Calculated properties

Mg2 Te6 Tl3 U1 (C2/m) was studied in r2SCAN+rVV10, where its electron effective mass m* equals 2.60 mₑ.
Ga1 Pb1 Pt4 Y2 (P-3m1) was studied in PET-OMat-S (machine-learned potential), where its elastic stiffness c44 equals 42.95 GPa, its Poisson's ratio (Voigt–Reuss–Hill average) equals 0.369, its longitudinal sound speed in the polycrystalline material equals 3.513 km s⁻¹, its v_t (polycrystal) equals 1.603 km s⁻¹ and its Debye temperature (elastic) equals 196.8 K.
Within vdW-DF-C09, La1 O4 Ta1(101) surface (I4_1/a) (4.9 Å film) (remark: doubtful: it includes the strain energy of another functional's geometry) is found to have a surface energy per unit area of 1.19 J/m2.
Within r2SCAN+rVV10, Br6 Cd1 Cl2 Na6 (Fm-3m) is found to have an elastic modulus c11 of 46.8 GPa, an elastic modulus c12 of 9.8 GPa and an elastic modulus c44 of 10.8 GPa.
Al1 Cu1 Sn1 Te4 (I-4) was studied in DFT-HSE06, where its lowest zone-centre optic mode frequency (negative when imaginary) equals 53.42 cm⁻¹.
Within Boltzmann equation in the hybrid HSE06, Ni2 O6 Se1 Zn1 (R-3) (temperature: 300) (remark: without scattering by spins) is found to have an orientationally averaged κ_ph at room temperature from the BTE with HSE06 force constants of 5.14 W/mK, a HSE06-BTE phonon thermal conductivity at room temperature, minimised over all directions of 1.92 W/mK and a ratio of maximum to minimum directional lattice thermal conductivity at room temperature from the Boltzmann transport equation with HSE06 of 3.51.
Fm-3m Pb(111) on Fm-3m Cs2GeF6(111) was studied in r2SCAN+rVV10 with HSE06 band edges (remark: this method failed a lab check: a barrier's change between two metals on one substrate), where its E_c − E_F at the interface equals 2.47 eV and its E_F − E_v at the interface equals 6.33 eV.
Within DFT-r2SCAN, Fr2 Se2 Te1 V1 (C2/m) is found to have an average V spin magnetic moment within the atomic sphere of 0.50 μB.
Within r2SCAN+rVV10 shifted to the HSE06 gap, C32H34N4O2 (P-1) is found to have a calculated absorption onset relative to the band gap of 0.04 eV, a threshold energy for direct absorption of 10 per micrometer of 2.62 eV, a direct-transition absorption coefficient α(589 nm) of 0.00 per μm and a theoretical maximum power conversion efficiency of a 0.5 μm thick solar cell from direct absorption of 9.8 %.
Within DFT-r2SCAN, MgRh6Ge4 (P-6m2) is found to have an optical absorption per unit volume of a small spherical particle in water between 400 and 700 nm of 15 μm²/μm³ and an optical absorption per unit volume of a small spherical particle in water between 700 and 1350 nm of 4.6 μm²/μm³.
C22H13ClN2 (P-1) was studied in r2SCAN+rVV10, where its energy above hull (E_hull) equals 288 meV atom⁻¹, its cohesive energy equals 5.46 eV per atom and its volumetric mass density equals 1.45 g/cc.
Within r2SCAN+U, BiFeO(AsO4) (P-1) is found to have an elastic modulus c44 of 39.9 GPa, an elastic modulus c55 of 33.5 GPa, an elastic modulus c66 of 35.6 GPa, an elastic modulus c14 of 3.9 GPa, an elastic modulus c15 of 12.7 GPa and an elastic modulus c16 of -0.5 GPa.
xenotime-type DyAsO4 was studied in DFT-r2SCAN, where its electron effective mass in the ab plane equals 0.49 mₑ and its electron effective mass along c equals 0.44 mₑ.
The (110) surface of Cs2Al2As2O7 (Imm2) (ending in half a plane of CsO2 over As) was studied in DFT-r2SCAN, where its outward relaxation of surface Cs atoms relative to the slab center equals 0.19 Å.
Within DFT-r2SCAN, Ba1 Ca1 In4 Mg2 (R-3m) is found to have an electron occupation of the 5p subshell per barium atom of 6.0, a centre of gravity of the occupied Ba 5p states with respect to the Fermi energy of -14.19 eV, an electron occupation of the 5s subshell per indium atom of 1.5, a centre of gravity of the occupied In 5s states with respect to the Fermi energy of -5.31 eV, an electron occupation of the 5p subshell per indium atom of 2.7 and a centre of gravity of the occupied In 5p states with respect to the Fermi energy of -2.09 eV.
Within DFT-r2SCAN, C1 Fe1 Hf1 (P-62m) is found to have a bulk modulus of 226 GPa.
Within DFT-r2SCAN, Ca1 Ni9 Si2 (I4_1/amd) is found to have an EFG V_zz (Ca) of 0.42 ×10²¹ V/m², a quadrupole asymmetry parameter for calcium of 0.00, a magnitude of C_Q(Ca) of 0.410 MHz, a highest NQR transition frequency for Ca of 0.088 MHz, an EFG V_zz (Si) of 2.67 ×10²¹ V/m² and a quadrupole asymmetry parameter for silicon of 0.04.
Co14 Fe1 Ge1 (P4/mmm) was studied in DFT-r2SCAN, where its density of states at the Fermi level equals 0.67 per eV per atom.
CsNiRuBr6 (P312) was studied in r2SCAN+U+rVV10, where its nearest-neighbour bond length d(Ru–Br) equals 2.51 Å, its nearest-neighbour bond length d(Ni–Br) equals 2.55 Å and its nearest-neighbour bond length d(Cs–Br) equals 3.55 Å.
Ga1 O4 P1 (I-4) was studied in r2SCAN+rVV10, where its total magnetic moment per atom equals 0.00 μ_B/atom.
Within r2SCAN+rVV10, orthorhombic perovskite TlCaCl3 is found to have a shear modulus G of 11 GPa and a Young's modulus E of 30 GPa.
Within DFT-r2SCAN, As1 Au1 C2 V4 (P-6m2) (remark: metallic, and in good metals electrons carry most of the heat) is found to have a K/μ of 2.27, a speed of sound (longitudinal) of 6.19 km s⁻¹, a shear wave velocity of 3.26 km s⁻¹, an average sound velocity of 3.64 km s⁻¹, a θ_D of 472 K and a minimum lattice thermal conductivity of 1.3 W/mK.
C10H8MnN6O4S2 (P-1) was studied in r2SCAN+rVV10 shifted to the HSE06 gap, where its n(0) equals 2.08, its high-frequency dielectric constant ε_∞ equals 4.31, its n(589 nm) equals 2.92, its birefringence in the long-wavelength limit equals 0.595, its Δn at 589 nm equals 2.015 and its threshold energy for direct absorption of 1 per micrometer equals 2.09 eV.
Co3 Ni2 Pd1 (P-6m2) (-0.5% biaxial strain in the (11-20) plane) was studied in DFT-PBEsol, where its lowest zone-centre optic mode frequency (negative when imaginary) equals 73.27 cm⁻¹.